First-principles data

Compound	Symmetry	Method	Result
Th<sub>2</sub>Hg<sub>3</sub>Sn<sub>3</sub>	Pmmm, No. 47	r2SCAN	volume of the conventional unit cell 208.6 Å³; number of formula units Z 1
K<sub>3</sub>W<sub>2</sub>Co<sub>4</sub>As<sub>6</sub>	I4/mmm, No. 139	r2SCAN	unit cell volume (Z = 2) 607.5 Å³; volume per atom 20.25 Å³
AgIn<sub>2</sub>AsS<sub>2</sub>	I-4m2, No. 119	r2SCAN+rVV10	cell volume V (12 atoms) 306.2 Å³
Ag<sub>6</sub>MnFe<sub>2</sub>O<sub>6</sub>	C2/c, No. 15	PBE+U	unit cell volume 852.6 Å³; number of atoms in the cell 60; volume per atom 14.21 Å³
OsS2Br12	C2/m	rVV10	unit cell volume 943.3 Å³; number of formula units Z 2
α-arsenic tritelluride	-	rev-vdW-DF2	volume of the unit cell (20 atoms) 575.0 Å³
ZrNi<sub>4</sub>Ag	F-43m, No. 216	SevenNet-l3i5 (machine-learned potential)	volume of the unit cell 319.9 Å³; number of formula units Z 4; volume per atom 13.33 Å³
Mg<sub>8</sub>SiGe<sub>3</sub>	Pm-3m, No. 221	WC	conventional cell volume 260.0 Å³; number of formula units Z 1
yttrium scandate (YScO<sub>3</sub>)	P3m1, No. 156	SevenNet-l3i5 (machine-learned potential)	cell volume V 63.38 Å³; number of atoms in the cell 5
K<sub>4</sub>YPu<sub>3</sub>O<sub>12</sub>	I4/mmm, No. 139	r2SCAN	unit cell volume (40 atoms) 618.8 Å³
LuFe<sub>2</sub>Si<sub>2</sub>	I4/mmm, No. 139	HSE06	volume of the conventional unit cell 141.9 Å³; number of atoms in the cell 10; volume per atom 14.19 Å³
TiPtAl	P6<sub>3</sub>/mmc, No. 194	r2SCAN	unit cell volume (Z = 2) 91.44 Å³
mercuric hexafluorosilicate (HgSiF<sub>6</sub>)	R-3, No. 148	r2SCAN	volume of the conventional unit cell (hexagonal axes, 24 atoms) 299.3 Å³; volume per atom 12.47 Å³
Li7Au2Ta15O44	P1	r2SCANh	volume of the unit cell 812.6 Å³; number of atoms in the cell 68; volume per atom 11.95 Å³
InGaO<sub>3</sub> II	-	r2SCAN	conventional cell volume 115.8 Å³; number of formula units Z 2
VRe	Pm-3m	r2SCAN	volume of the unit cell 27.62 Å³; number of atoms in the cell 2
Rh<sub>2</sub>Si<sub>3</sub>Bi	P1, No. 1	r2SCAN	unit cell volume (72 atoms) 1295 Å³; volume per atom 17.99 Å³
InAt	Fm-3m	LAK	volume of the unit cell 391.3 Å³; number of formula units Z 4
Li<sub>2</sub>PbI<sub>4</sub>	P-1, No. 2	PBEsol	unit cell volume 235.4 Å³; number of atoms in the cell 7; volume per atom 33.62 Å³
Sc<sub>2</sub>Mn<sub>3</sub>Al<sub>9</sub>	Cmcm, No. 63	r2SCAN	unit-cell volume 898.2 Å³; number of atoms in the cell 56; volume per atom 16.04 Å³
BiSb<sub>3</sub>Se<sub>4</sub>Te<sub>2</sub>	Pm, No. 6	MACE-MPA-0+D3(BJ) (machine-learned potential)	unit cell volume 285.1 Å³; number of atoms in the cell 10
Tl2AgCuS2	P2/m	optB86b-vdW	unit cell volume 144.3 Å³; number of formula units Z 1
La<sub>5</sub>Pt<sub>2</sub>Al<sub>3</sub>	Cmcm, No. 63	r2SCAN	volume of the unit cell (40 atoms) 1091 Å³
LiCl3	Pnma	r2SCAN	unit cell volume 416.8 Å³; number of atoms in the cell 16